Simulation summary

r2SCAN gives VRuGa (I4mm, #107) a bulk modulus of 212 GPa.

r2SCAN predicts that ordered ZnGa1.75Al0.25 (P-3m1, #164) has a field gradient Vzz (Al) of -1.99 ×10²¹ V/m², a field gradient's asymmetry (Al) of 0.00, a quadrupole coupling size (Al) of 7.04 MHz and a highest NQR line (Al) of 2.11 MHz.

r²SCAN+rVV10 predicts that KAgHgSe2 (C2/m, #12) has an energy above hull of 37 meV/atom, a cohesive energy of 2.63 eV/atom, a density of 6.08 g/cm³ and a formation energy with spin-orbit coupling of -0.587 eV/atom.

r²SCAN+rVV10 predicts that Cs2AgSe6 (P-1, #2) has a formation energy of -0.57 eV per atom.

r2SCAN gives Hf2AgIn (P4/mmm, #123) an interband ε2 (3 eV) of 13 and an interband ε2 (5 eV) of 8.1.

r²SCAN+rVV10 gives CaBiMn2GaO8 (P2_1/m, #11) a bulk modulus of 140 GPa.

r²SCAN+rVV10 gives Ba2SrCaSe4 (P2/m) (at 600 K) a frequency below which heat is carried in 100 nm grains (50%) of 55 cm-1 and a frequency below which heat is carried in 100 nm grains (90%) of 104 cm-1.

r²SCAN+rVV10 gives La6BiS4 (Cmcm, #63) an electrons outside the atoms per formula unit of 0.02.